According to r2SCAN, the vanadium tungsten silicide V₂WSi₆ in No. 21 has a V 3d PDOS at E_F (states/eV/V atom) of 1.07, a W 5d PDOS at E_F (states/eV/W atom) of 0.51 and a Si 3p PDOS at E_F (states/eV/Si atom) of 0.068.